We ran rev-vdW-DF2 on S$_{2}$SeTeV$_{2}$ [No. 156] and found that its unit cell volume is 119.1 Å³ and its number of formula units Z is 1. When NaMnF3 [Pnma] is calculated with MS2, the unit cell volume (20 atoms) is 252.2 Å³ and the volume per atom is 12.61 Å³.